First-principles data

With r2SCAN, we obtain for Ca2IrPtAl4 (#38) a product of resistivity and electron mean free path along the least favourable axis of 26.2 ×10⁻¹⁶ Ω m².